DFT-r2SCAN run on Na2UO4 (Cmmm) finished: mean atoms-in-molecules (AIM) charge on Na = 0.89 e, mean atoms-in-molecules (AIM) charge on U = 2.91 e, mean atoms-in-molecules (AIM) charge on O = -1.17 e